Computed values

When Er2CaSe4 (rhombohedral) is measured, the density is 5.86 g/cm³ (X-ray).
Task: estimate the r²SCAN+rVV10 result for Er₂CaSe₄ (P2/m).
Answer: density 5.99 g cm⁻³ and energy relative to competing phases 13 meV/atom

Q: What does r²SCAN+U give for Re₈Mn₇Sr₁₀O₄₄ (P3̄)?
A: The density is 6.04 g cm⁻³, the energy relative to competing phases is 29 meV/atom and the electronic density of states at the Fermi level N(E_F) is 0.11 per eV per atom.

Task: estimate the r²SCAN+rVV10 result for AuCs₄SbCl₁₀ (Cmmm).
Answer: density 3.69 g cm⁻³, energy relative to competing phases 27 meV/atom and cohesive energy per atom 3.06 eV per atom

Q: What does r²SCAN+D4 give for CuNBr (P3̄m1)?
A: The density is 4.06 g cm⁻³ and the energy relative to competing phases is 11 meV/atom.

In the lab, KCl (Fm-3m) shows a cohesive energy of 153.1 kcal/mol, or 3.32 eV per atom (298 K). In the lab, KCl (sylvine, Fm-3m) shows a density of 1.98 g/cm³.
Task: estimate the DFT (PBE) result for zinc-blende KCl.
Answer: density 1.40 g cm⁻³, energy relative to competing phases 95 meV/atom and cohesive energy per atom 3.05 eV per atom

Task: estimate the r²SCAN+rVV10 result for TlNa₄I₅ (I4/m).
Answer: density 4.42 g cm⁻³, energy relative to competing phases 20 meV/atom and cohesive energy per atom 2.72 eV per atom

Q: What does DFT (r2SCAN) give for CaNa₂O₂ (P3̄m1)?
A: The density is 2.89 g cm⁻³, the energy relative to competing phases is 61 meV/atom and the cohesive energy per atom is 4.02 eV per atom.

Task: estimate the r²SCAN+U+rVV10 result for WMnCdI₇ (C2/m).
Answer: density 5.62 g cm⁻³ and energy relative to competing phases 49 meV/atom